Simulation summary

compound; space group; case; method; remark; result
orthorhombic Ga2In3Zn9; Immm; -; r²SCAN; -; "reflectivity (450 nm) 88 %; reflectivity (550 nm) 86 %; reflectivity (633 nm) 88 %; reflectivity (650 nm) 89 %"
rhombohedral AgPt2Pd; R-3m; -; r²SCAN; metallic, and in good metals electrons carry most of the heat; "bulk modulus divided by modulus of rigidity 3.20; speed of longitudinal sound waves 4.21 km s⁻¹; v_t 1.98 km s⁻¹; average sound speed v_avg 2.23 km s⁻¹; T_Debye 266 K; minimum lattice contribution to the thermal conductivity 0.73 W/m·K"
tetragonal ordered Mg0.6Hg0.4Se; I-4m2; -; MACE-MPA-0 (machine-learned potential); -; formation enthalpy -0.8 eV per atom
spinel Cr2MgS4; -; -; r2SCAN+rVV10; -; "maximum local moment m_max 2.79 μB; spontaneous magnetization 0.54 T; energy of the lowest non-ferromagnetic order relative to the ferromagnetic state 8 meV per magnetic atom"
orthorhombic Zn2BaO3; Immm; fluorine at the oxygen position, 2c (0.5, 0.5, 0); r2SCAN with HSE06 band edges; further charges may be stable; transition level ε(+1/0) measured down from the CBM 0.01 eV
orthorhombic LaGe; Pnma; -; r²SCAN; -; "fractional change in magnetic moment per fractional change in volume 0.81; bulk modulus of elasticity 67.1 GPa"
Li2PbCeBr8; P-1; -; r2SCAN+rVV10; -; "distance to the convex hull 42 meV per atom; cohesive energy 3.41 eV per atom; volumetric mass density 4.40 g/cm3; heat of formation with spin-orbit effects included -1.510 eV per atom"
monoclinic Al7BN8; Cm; tin at the aluminum position, Wyckoff 4b, (x, y, z) = (0.34, 0.24, 0.17); HSE; -; "transition level ε(+1/0) measured from the VBM 3.82 eV; transition level ε(+1/0) measured down from the CBM 1.23 eV; transition level ε(0/-1) measured from the VBM 3.90 eV; transition level ε(0/-1) measured down from the CBM 1.16 eV"
orthorhombic La4SbP2O; Cmcm; -; r2SCAN+rVV10; -; "CIELAB lightness L* 64; redness (a*) 0.00; CIELAB yellow-blue coordinate b* -1; CIELAB chroma C* 1"
tetragonal SnAg3Te4; I-42m; -; PBEsol + SOC; -; "a-axis plasma energy 2.5 eV; c-axis plasma frequency 2.5 eV"
tetragonal RhLaPO; P4/nmm; -; r²SCAN; -; bulk modulus of elasticity 104 GPa
monoclinic SnCeLi2S4; P2/m; -; r²SCAN; -; N(E_F) with SOC 0.76 per eV per atom
monoclinic Ga6NiMg2; C2/m; -; r²SCAN; -; "spectral width of the indefinite-permittivity range 0.00 eV; mean interband ε″ (800–2500 nm) 59"
rhombohedral CuScSe2; R-3m; -; GGA-PBEsol; -; computed smallest valence-to-conduction band gap at the same k-point 1.430 eV
tetragonal NbAs(001)/rhombohedral Sb2TeSe2(0001) stack; -; -; r2SCAN+rVV10; -; closest atomic contact across the interface 2.85 Å
cubic Sc6Mg2O; Fm-3m; -; HSE; -; wavenumber of the lowest-lying optical phonon at the Brillouin zone centre (negative if imaginary) 56.99 1/cm